In2TeO5 in Pnma | r²SCAN | unit cell volume 410.6 Å³ | number of atoms in the cell 32
TiIr6Rh in Fm-3m | PET-OMat-S (machine-learned potential) | unit cell volume 463.6 Å³ | number of atoms in the cell 32
intermetallic LiAuCuIn in F-43m, No. 216 | PBEsol | unit cell volume 242.8 Å³ | number of formula units Z 4
intermetallic VMnPd$_{3}$ in C2/c, No. 15 | r²SCAN | unit cell volume (Z = 4) 293.0 Å³
scandium aluminum nitride (Sc$_{2}$AlN$_{3}$) in P2$_{1}$/m, No. 11 | PBEsol | unit cell volume (12 atoms) 122.8 Å³ | volume per atom 10.24 Å³
Ge$_{2}$Se in Cmmm, No. 65 | HSE06 | unit cell volume (Z = 8) 637.2 Å³
cristobalite SiO$_{2}$ in P4$_{1}$2$_{1}$2, No. 92 | MACE-MPA-0 (machine-learned potential) | unit cell volume (Z = 4) 186.1 Å³
K$_{2}$C$_{2}$N$_{8}$·2H$_{2}$O in P2$_{1}$/c, No. 14 | r²SCAN+rVV10 | unit cell volume 409.3 Å³ | number of atoms in the cell 36
calcium tin selenide (CaSn$_{4}$Se$_{6}$) in Cmm2, No. 35 | PBEsol | unit cell volume 589.0 Å³ | number of formula units Z 2 | volume per atom 26.77 Å³
intermetallic BaAgAuGa$_{2}$ in Imm2, No. 44 | HSE06 | unit cell volume (Z = 2) 235.8 Å³
K$_{2}$H$_{4}$PN in Pm, No. 6 | PBE | unit cell volume 151.3 Å³ | number of formula units Z 1 | volume per atom 18.91 Å³
NiCo2S4 in Fd-3m | PBEsol | unit cell volume (Z = 8) 778.0 Å³
strontium yttrium scandium telluride (SrYScTe$_{4}$) in Pnma, No. 62 | r²SCAN | unit cell volume 921.2 Å³ | number of formula units Z 4 | volume per atom 32.90 Å³
SrIn2O4 in Pnma | r²SCAN | unit cell volume 372.1 Å³ | number of atoms in the cell 28
intermetallic MgNi$_{3}$Al$_{9}$ in C2/m, No. 12 | r²SCAN | unit cell volume 377.3 Å³ | number of formula units Z 2 | volume per atom 14.51 Å³
intermetallic Ta$_{3}$TiMn$_{8}$Al$_{4}$ in Pm-3m, No. 221 | r²SCAN (remark: doubtful) | unit cell volume (16 atoms) 231.5 Å³